DFT results

1. Sr₂Mg₃In₄ (Cmce, orthorhombic): r2SCAN resistivity times mean free path along worst axis 34.7 ×10⁻¹⁶ Ω m²
2. stibioclaudetite (SbAsO₃), point defect Sn_Sb: r2SCAN+rVV10 with HSE06 band edges emission width at 300 K (electron capture at charge 0) 0.56 eV